Crystal & Symmetry & Case & Theory & Remark & Result \\
\hline
Mg3 Mo1 O6 & R3 & n-type carriers & HSE06+SOC & - & S (900 K, doping 1e+18 cm⁻³) -843 μV/K; S (900 K, doping 1e+19 cm⁻³) -644 μV/K; S (900 K, doping 1e+20 cm⁻³) -446 μV/K; S (900 K, doping 1e+21 cm⁻³) -248 μV/K \\
Nb4 Ta3 & I4/mmm & (001)-plane biaxial strain: -2.4%, cell clamped out of plane & PBEsol & without LO-TO splitting & highest Γ-point phonon frequency 223 cm-1 \\
CaCu5-type LaCo$_{5}$ & - & - & r2SCAN & - & elongation of the Wulff shape 1.15; flatness of the Wulff construction 1; percentage of total facet area from the dominant form in the equilibrium morphology 33 %; average surface energy γ$_{avg}$ of the Wulff particle 1.604 J/m2; Wulff shape sphericity Ψ 0.97 \\
Ag2 Cd1 Si1 Te4 & I-42m & - & HSE06+SOC & - & intrinsic thermopower at 600 K with a scattering rate proportional to the density of states -753 μV/K; intrinsic thermopower at 900 K with a scattering rate proportional to the density of states -504 μV/K \\